compound; space group; functional; remark; magnetic moment [μB per formula unit]
Ca3CdS4; Pm-3m; DFT (r2SCAN); -; 0.00
B9 Co1 N9; R3m; DFT (r2SCAN); the magnetic order is undecided; 2.42